r²SCAN gives the potassium iron fluoride KFe$_2$F$_6$ [Cmmm] a magnetic moment of 0.00 μB per atom. HSE predicts that the barium lead fluoride BaPb$_2$F$_6$ [I4/mmm] has a magnetic moment of 0.00 μB per atom. r2SCAN+rVV10 predicts that the Mg-Pd-In compound MgPdIn [Pm] has a magnetic moment of 0.00 μB per atom. GGA-PBE predicts that the rhodium beryllium hydride Rh$_2$BeH$_2$ [I4/mmm] has a magnetic moment of 0.00 μB per atom. r²SCAN predicts that the zinc beryllium nitride ZnBe$_2$N$_2$ [Imm2] has a magnetic moment of 0.00 μB per atom. GGA-PBE gives the Ti-Pt-Al compound Ti$_3$Pt$_3$Al$_2$ [P6$_3$/mcm] a magnetic moment of 0.00 μB per atom. r2SCAN+U predicts that the lithium nickel aluminum oxide LiNi$_2$AlO$_4$ [I4/mmm] has a magnetic moment of 0.00 μB per atom. GGA-PBE gives the Ni-Nb-Sn compound Ni$_2$NbSn [Fm$\bar{3}$m] a magnetic moment of 0.00 μB per atom.